Calculations on the NbPt2/H-terminated diamond(001) interface with r2SCAN with HSE06 band edges (remark: this method failed its lab check) yield a barrier height ΦBn of 4.94 eV and a barrier height ΦBp of 0.35 eV.
Calculations on amorphous Al2O3 on SiGe with r2SCAN with hybrid band edges (remark: a learned potential made the glass; this method failed its lab check) yield a conduction-edge offset (barrier for electrons) of 2.337 eV and a valence-edge offset (barrier for holes) of 4.032 eV.
Calculations on substitutional N on the Ge/Si site at the C49-TiSi2(010)/Si0.5Ge0.5(001) interface (1.62×10¹⁴ per cm²) with HSE06 (remark: another sort of site lies lower; an idealized interface; the same calculation in r2SCAN failed its lab check) yield an electron barrier height of 0.52 eV and a ΦBp of 0.41 eV.
With r2SCAN with hybrid band edges, we obtain for amorphous Si0.9Ca0.1O1.9 on GaN (remark: a learned potential made the glass; this method failed a lab check: barrier for electrons) a conduction-edge offset (barrier for electrons) of 3.31 eV.